Simulation summary

Formula  Space group  Method  Result
ordered GaAs0.4Sb0.6  R3m  vdW-DF-cx  volume of the conventional unit cell (hexagonal axes, 30 atoms) 815.4 Å³
LaCu2Zn3  P6/mmm  SOGGA  volume of the conventional unit cell (Z = 1) 97.46 Å³